Crystal, Symmetry, Method, Plasma frequency [eV], Rms Fermi velocity [×10⁵ m/s], Resistivity times mean free path [×10⁻¹⁶ Ω m²], Lowest plasma frequency [eV], Highest plasma frequency [eV], Resistivity times mean free path along best axis [×10⁻¹⁶ Ω m²]
monoclinic Y4IrSeS2, P2/m, r2SCAN, 3.07, 3.53, 19.9, 2.95, 3.15, 18.3
monoclinic Mn5Fe, C2/m, r2SCAN, 3.18, 2.79, 14.9, 2.38, 3.88, 11.4
monoclinic Ni5Pt7, C2/m, r2SCAN, 4.61, 3.55, 10.2, 4.09, 5.02, 9.53
hexagonal Sc2MnSi3, P6_3/mmc, r2SCAN, 2.76, 3.26, 22.4, 2.59, 3.08, 17.6
Nb2Se2S, P21/m, r2SCAN, 1.87, 2.77, 41.7, 1.00, 2.53, 25.5
hexagonal MnIrSi, P-62m, r2SCAN, 3.62, 5.33, 21.1, 2.55, 5.12, 10.9
orthorhombic Mg14ZrAl, Amm2, r2SCAN, 3.96, 5.23, 18.1, 3.38, 4.24, 16.7
orthorhombic CaScGa3, Cmcm, r2SCAN, 3.41, 4.26, 19.5, 2.09, 4.77, 10.7
tetragonal Ba2ZnGa7, P-4m2, r2SCAN, 3.90, 7.18, 24.7, 2.79, 4.35, 20.3
orthorhombic Ba3Ge5, Cmcm, r2SCAN, 2.18, 3.50, 37.6, 2.09, 2.35, 33.1
orthorhombic NaAg2Cl4, Imma, r2SCAN+rVV10, 1.97, 2.66, 37.3, 1.44, 2.71, 21.3
monoclinic AgCuBr3, C2/c, r2SCAN+U+rVV10, 1.63, 1.66, 34.0, 1.44, 1.88, 25.6
orthorhombic W2RhIr5, Amm2, r2SCAN, 4.66, 4.71, 11.4, 4.49, 4.78, 10.8
rhombohedral Ca3Mg2Cu7, R-3m, r2SCAN, 5.04, 5.82, 13.1, 4.63, 5.79, 9.93
monoclinic MgMn2Pd3, P2/m, r2SCAN, 2.88, 5.15, 33.3, 2.68, 3.18, 26.5
tetragonal BaCu2GaSe4, I-42m, r2SCAN, 1.83, 2.47, 39.8, 1.40, 2.02, 33.5